{"formula": "Co2NiPtCu6", "sg": "Pm", "xc": "PET-OMat-S (machine-learned potential)", "unit cell volume (Z = 1) [Å³]": 119.6}
{"formula": "YRu2B2", "sg": "I4/mmm", "xc": "DFT (PBEsol)", "unit cell volume [Å³]": 142.8, "number of atoms in the cell": 10}
{"formula": "AlBi2FeO6", "sg": "R3", "xc": "DFT (PBE)", "unit cell volume (hexagonal axes, Z = 3) [Å³]": 371.2, "volume per atom [Å³]": 12.37}
{"formula": "CuHf3N4", "sg": "Pm-3m", "xc": "BEEF-vdW", "unit cell volume [Å³]": 90.90, "number of formula units Z": 1}